Computed values

crystal & symmetry & theory & result \\
\hline
orthorhombic La2RuFeSi4 & Amm2 & GGA-PBEsol & unit cell volume 289.9 Å³; number of formula units Z 2; volume per atom 18.12 Å³ \\
trigonal Ge2Au2Te5 & P-3m1 & r²SCAN+rVV10 & volume of the conventional unit cell (9 atoms) 226.8 Å³; volume per atom 25.20 Å³ \\
tetragonal LaNiCuAs2 & I-4m2 & r²SCAN & unit cell volume 180.7 Å³; number of formula units Z 2 \\
orthorhombic Ca2PbSn5 & Pmmm & PET-OMat-S (machine-learned potential) & cell volume V 222.1 Å³; number of atoms in the cell 8 \\